Computed values

GGA-PBE predicts that geikielite (magnesium metatitanate) has a cell volume (hexagonal axes, Z = 6) of 315.7 Å³. GFN1-xTB (tight binding) predicts that GeSi$_{3}$ (space group #6) has a cell volume of 270.4 Å³ and a number of formula units Z of 3. WC gives NiAs-type nickel(II) telluride a cell volume of 72.92 Å³ and a number of atoms in the cell of 4. r2SCAN+SOC gives IrPd$_{5}$Mo$_{2}$ (space group #38) a cell volume (Z = 2) of 236.5 Å³. GGA-PBEsol gives Sr2ZrTiO6 (space group P4mm) a cell volume of 130.7 Å³ and a number of atoms in the cell of 10. rev-vdW-DF2 predicts that AlTi$_{2}$ (space group #194) has a cell volume (Z = 2) of 98.53 Å³ and a volume per atom of 16.42 Å³. r²SCAN gives MgLaSi (space group #194) a cell volume of 151.4 Å³, a number of formula units Z of 2 and a volume per atom of 25.24 Å³. r²SCAN gives GeClF$_{3}$ (space group #160) a cell volume (hexagonal axes, Z = 3) of 326.7 Å³. MACE-MPA-0 (machine-learned potential) predicts that Sc$_{3}$LuO$_{6}$ (space group #146) has a cell volume (hexagonal axes, Z = 3) of 370.3 Å³. MACE-MPA-0 (machine-learned potential) predicts that V$_{2}$ErGdO$_{8}$ (space group #119) has a cell volume (Z = 2) of 335.4 Å³. r²SCAN predicts that AgCu2AsO4 (space group Pmn21) has a cell volume (16 atoms) of 200.4 Å³ and a volume per atom of 12.52 Å³. GGA-PBEsol gives AuLiNi$_{6}$Pt$_{4}$ (space group #139) a cell volume of 304.9 Å³, a number of formula units Z of 2 and a volume per atom of 12.71 Å³. r2SCAN+rVV10 predicts that CsSbO$_{2}$ (space group #57) has a cell volume of 378.7 Å³, a number of formula units Z of 4 and a volume per atom of 23.67 Å³. r²SCAN gives Mn$_{3}$TlTe$_{4}$ (space group #194) a cell volume of 430.6 Å³ and a number of atoms in the cell of 16. GGA-PBEsol predicts that Bi$_{2}$In$_{2}$Ca (space group #194) has a cell volume (Z = 2) of 336.2 Å³. HSE gives GaNi$_{4}$Ti (space group #65) a cell volume of 148.8 Å³ and a number of atoms in the cell of 12. PET-OMATPES (a learned potential that was trained on r2SCAN), at its own relaxed structure and not DFT's predicts that lanthanum tetraboride (space group #127) has a cell volume of 224.4 Å³, a number of formula units Z of 4 and a volume per atom of 11.22 Å³. optPBE-vdW predicts that Ag$_{2}$YLa (space group #123) has a cell volume of 104.4 Å³ and a number of atoms in the cell of 4. rev-vdW-DF2 predicts that MgAs$_{2}$O$_{6}$ (space group #162) has a cell volume of 91.82 Å³ and a number of formula units Z of 1. r2SCAN+rVV10 gives Nb2V3Fe (space group P63/mmc) a cell volume of 172.4 Å³, a number of atoms in the cell of 12 and a volume per atom of 14.37 Å³. r²SCAN gives Ca3Ag4Pb2 (space group P-6m2) a cell volume (Z = 1) of 224.1 Å³. r²SCAN predicts that CrMo$_{8}$ (space group #139) has a cell volume of 273.6 Å³ and a number of atoms in the cell of 18. GGA-PBEsol gives NbLaS$_{4}$ (space group #15) a cell volume of 543.1 Å³ and a number of formula units Z of 4. r²SCAN predicts that VAg$_{2}$LiO$_{4}$ (space group #14) has a cell volume (32 atoms) of 432.0 Å³.